Calculated properties

HISS predicts that Nb1 S5 Te3 W3 (space group P3m1, #156) has a density of states within about 0.4 eV of the Fermi level of 0.207 states/eV per atom.
DFT (LDA) gives Ag5 Cr1 (space group Cmmm, #65) (up-up-down magnetic order) a density of states within about 0.4 eV of the Fermi level of 0.398 states/eV per atom, a spin polarisation near the Fermi level of 4.62 %, a largest spin moment on one atom of 3.672 μB and an energy relative to the parallel start of -0.211 meV per Cr atom.
DFT-r2SCAN gives Ag10 S1 Se1 Te4 (space group C2, #5) (P = 3 GPa) a density of states within about 0.4 eV of the Fermi level of 0.349 states/eV per atom.
DFT-r2SCAN predicts that Mo1 Pd5 Te1 (space group P4/mmm, #123) has a density of states within about 0.4 eV of the Fermi level of 0.886 states/eV per atom.
HISS gives As2 Mo2 P1 (space group Imm2, #44) (Imm2-type order, 30% pairs of dissimilar atoms) a density of states within about 0.4 eV of the Fermi level of 0.186 states/eV per atom.
SCAN+rVV10 predicts that the point defect Hf_Zr in Ir1 Ni3 Si4 Zr2 (space group P4̄m2, #115) (1-in-8 replacement) has a density of states within about 0.4 eV of the Fermi level of 0.379 states/eV per atom.
DFT-HSE06 gives C1 Pb5 Si10 (space group P3m1, #156) a density of states within about 0.4 eV of the Fermi level of 0.158 states/eV per atom.
DFT-r2SCAN predicts that LaAuSbBi (space group Pmm2) has a density of states within about 0.4 eV of the Fermi level of 0.327 states/eV per atom.
MS0 predicts that Hg substituting for Au in Mg3Au2Zn (space group P4/mmm) (1 in 16) has a density of states within about 0.4 eV of the Fermi level of 0.289 states/eV per atom.
r²SCAN+D3(BJ)-ATM predicts that CaCu12 (space group C2/m) has a density of states within about 0.4 eV of the Fermi level of 0.300 states/eV per atom.
DFT (LDA) predicts that Fe1 Hf2 V3 (space group R3̄m, #166) has a density of states within about 0.4 eV of the Fermi level of 1.041 states/eV per atom.
r²SCAN+D3(BJ) predicts that Hf1 Ta3 V8 (space group P3m1, #156) has a density of states within about 0.4 eV of the Fermi level of 1.170 states/eV per atom.
DFT-PBEsol predicts that Fe1 Mn1 Ni3 Pt1 (space group Pmmm, #47) (m/n superlattice, m = 1, n = 1) has a density of states within about 0.4 eV of the Fermi level of 1.283 states/eV per atom, a spin polarisation near the Fermi level of -22.60 % and a largest spin moment on one atom of 3.215 μB.
MS-PBEl gives Mg3HfTi2Ag6 (space group Cmmm) (+2% uniaxial strain along [100], other dimensions held) a density of states within about 0.4 eV of the Fermi level of 0.591 states/eV per atom, a spin polarisation near the Fermi level of 15.83 % and a largest spin moment on one atom of 0.991 μB.
DFT-r2SCAN gives alpha-Sr₂CrO₄ (space group I4/mmm, #139) (spiral magnetic structure, 120° turn angle) a density of states within about 0.4 eV of the Fermi level of 0.447 states/eV per atom, a largest spin moment on one atom of 1.615 μB and an energy relative to the parallel start of 70.95 meV per Cr atom.
DFT-HSE06 gives Ag substituting for Cu (site 1 of 3) in PdCu5 (space group Cmmm) (1 in 30) a density of states within about 0.4 eV of the Fermi level of 0.225 states/eV per atom.
DFT-HSE06 predicts that C8 Si7 Ta1 (space group P3m1, #156) has a density of states within about 0.4 eV of the Fermi level of 0.089 states/eV per atom.
DFT-r2SCAN gives the point defect Pd_Au in Au2 Ca1 Mg2 (space group P2/m, #10) (1-in-12 replacement) a density of states within about 0.4 eV of the Fermi level of 0.426 states/eV per atom.
DFT-HSE06 gives the point defect Mo_Ti (6-fold site) in Al1 N2 Ti3 (space group P6₃/mmc, #194) (1-in-24 replacement) a density of states within about 0.4 eV of the Fermi level of 0.352 states/eV per atom.
optB88-vdW predicts that 1T-TaS₂ has a density of states within about 0.4 eV of the Fermi level of 0.481 states/eV per atom.
DFT-HSE06 predicts that NbW3Ni4Ge4 (space group Pm) (+0.75% biaxial strain in the (001) plane) has a density of states within about 0.4 eV of the Fermi level of 0.296 states/eV per atom, an energy relative to the unstrained cell of 1.581 meV/atom and a mean in-plane stress, positive in tension of 2.486 GPa.
r²SCAN+D3(BJ)-ATM gives Ru4Pt3 (space group I4/mmm) a density of states within about 0.4 eV of the Fermi level of 0.877 states/eV per atom.
DFT-PBEsol gives the point defect Mn_Nb in Nb1 Si2 Zr2 (space group P4/mbm, #127) (1-in-6 replacement) a density of states within about 0.4 eV of the Fermi level of 0.529 states/eV per atom, a spin polarisation near the Fermi level of 0.09 %, a net spin moment of the cell of 2.36 μB and a largest spin moment on one atom of 2.910 μB.
r²SCAN+rVV10+SOC gives Al3 Hf1 Rh8 (space group P3m1, #156) a density of states within about 0.4 eV of the Fermi level of 0.788 states/eV per atom.